{"compound": "CaB4S7", "space_group": "Pmn21", "system": "point defect S_B, 4b (0.12, 0.67, 0.37)", "method": "DD-RSH-CAM", "remark": "further charges may be stable", "(−3/−1) thermodynamic transition level above the valence band edge [eV]": 3.22, "(−3/−1) thermodynamic transition level below the conduction band edge [eV]": 0.96}
{"compound": "Na2LiIrCl6", "space_group": "R3", "method": "r2SCAN meta-GGA", "SOC-corrected cohesive energy [eV atom⁻¹]": 3.30}
{"compound": "α-B2O3", "space_group": "P3121", "method": "r2SCAN meta-GGA", "dominant Raman mode frequency [1/cm]": 217, "% of total integrated Raman intensity in the dominant peak": 19, "scattering efficiency of the most intense Raman band [×10⁻⁹ per cm per sr]": 18, "spectrally integrated Raman efficiency (all bands) [×10⁻⁹ per cm per sr]": 96, "average electronic contribution to the dielectric constant": 2.69}
{"compound": "RbCrTeO6", "space_group": "P312", "method": "r2SCAN meta-GGA", "m_h (∥ ab) [mₑ]": 6.8}
{"compound": "Y2Zn2Al", "space_group": "Immm", "method": "r2SCAN meta-GGA", "main component V_zz of the EFG tensor at Y [×10²¹ V/m²]": 2.86, "η_Q(Y)": 0.48, "main component V_zz of the EFG tensor at Zn [×10²¹ V/m²]": 2.44, "η_Q(Zn)": 0.86, "Zn NQCC (absolute value) [MHz]": 7.21, "highest ν_NQR(Zn) [MHz]": 1.95}
{"compound": "RbAgHg2Br6", "space_group": "C2/c", "method": "r2SCAN+rVV10", "Ag–Br nearest-neighbor distance [Å]": 2.59, "Hg–Br nearest-neighbor distance [Å]": 2.61, "Rb–Br nearest-neighbor distance [Å]": 3.27}
{"compound": "Mg3HgTe4", "space_group": "P-43m", "system": "point defect Hg_Mg, at the chemical potential limit most favorable to the defect", "method": "r2SCAN+rVV10 with HSE06 band edges", "defect formation energy with E_F halfway between the VBM and CBM [eV]": 0.03}
{"compound": "Cd3S2Te", "space_group": "P3m1", "system": "point defect Cd_Te[0], 24 atoms per supercell, pure elements as reference", "method": "DFT (PBEsol)", "formation enthalpy [eV]": 2.53}